{"formula": "HfMnCu₂S₄", "sg": "Pm", "xc": "r2SCAN+rVV10", "ΔE_f [eV atom⁻¹]": -1.03}
{"formula": "ZnMg₂Te₃", "sg": "Cmc2₁", "xc": "PET-OMat-S+D3(BJ) (machine-learned potential)", "ΔE_f [eV atom⁻¹]": -0.66}